| Compound | Symmetry | Functional | Result |
|---|---|---|---|
| Ti$_{8}$SnSi$_{15}$O$_{48}$ | P1 | r2SCANh | unit cell volume 845.3 Å³; number of formula units Z 1 |
| LaCuGa$_{2}$ | R-3m | PBEsol | unit cell volume (hexagonal axes) 241.9 Å³; number of formula units Z 3 |
| BaAgCuSeS | C2/m | r²SCAN | unit cell volume (20 atoms) 466.5 Å³ |
| LaNi$_{2}$Si$_{2}$ | I4/mmm | TM | unit cell volume (10 atoms) 158.7 Å³ |
| Hg$_{3}$SnO$_{2}$F$_{6}$ | P-3m1 | HSE06+D3 | unit cell volume 213.2 Å³; number of atoms in the cell 12; volume per atom 17.77 Å³ |
| PdCuSn$_{2}$ | P-3m1 | PBE | unit cell volume 80.06 Å³; number of atoms in the cell 4; volume per atom 20.01 Å³ |
| SrZnSn$_{2}$ | P2$_{1}$/m | PET-OMat-S (machine-learned potential) | unit cell volume (Z = 2) 224.8 Å³ |
| HfSiO4 | I41/amd | mBEEF | unit cell volume 255.2 Å³; number of atoms in the cell 24 |
| LuAlSn | P-6m2 | PET-OMat-S (machine-learned potential) | unit cell volume (3 atoms) 67.58 Å³ |
| Nb$_{4}$SbSe$_{8}$ | F-43m | r²SCAN | unit cell volume 1227 Å³; number of formula units Z 4 |
| Ge8Sn4SeSTe10 | Cm, monoclinic | r²SCAN | unit cell volume (48 atoms) 1379 Å³; volume per atom 28.72 Å³ |
| Fe5Ga | C2/m | r²SCAN | unit cell volume (Z = 2) 143.4 Å³ |
| Sr$_{2}$AgCuS$_{4}$ | C2/m | PBEsol | unit cell volume 370.4 Å³; number of atoms in the cell 16; volume per atom 23.15 Å³ |
| GeSn4C | P3m1 | PET-OMAD-S (machine-learned potential) | unit cell volume 154.1 Å³; number of atoms in the cell 6 |
| Cu$_{3}$Rh | R-3m | PBE | unit cell volume (hexagonal axes, 12 atoms) 152.1 Å³ |
| La$_{4}$NiPd$_{3}$Zn$_{2}$ | Cm | MACE-MPA-0 (machine-learned potential) | unit cell volume (20 atoms) 454.7 Å³ |
| GaAlAs2 | P3m1 | PET-MAD-S 1.6 (machine-learned potential) | unit cell volume 366.3 Å³; number of formula units Z 4; volume per atom 22.89 Å³ |
| wurtzite ZnTe | P63mc | PBE | unit cell volume (Z = 2) 118.2 Å³; volume per atom 29.56 Å³ |
| Zr$_{2}$Ni$_{2}$Sn | Cmmm | HSE06 | unit cell volume 174.1 Å³; number of formula units Z 2; volume per atom 17.41 Å³ |
| SrAgBiS$_{3}$ | P2$_{1}$/m | SevenNet-0+D3(BJ) (machine-learned potential) | unit cell volume 286.1 Å³; number of formula units Z 2 |
| paramontroseite vanadium(IV) oxide | Pnma | r²SCAN | unit cell volume 126.6 Å³; number of formula units Z 4; volume per atom 10.55 Å³ |
| Sn6Ge2SSe5Te2 | Pm | optB88-vdW | unit cell volume 477.2 Å³; number of formula units Z 1 |
| NbRuN | P4/nmm | r²SCAN | unit cell volume (6 atoms) 71.87 Å³; volume per atom 11.98 Å³ |
| magnesium difluoride (MgF$_{2}$) | I4/mmm | HSE06 | unit cell volume 454.6 Å³; number of formula units Z 8 |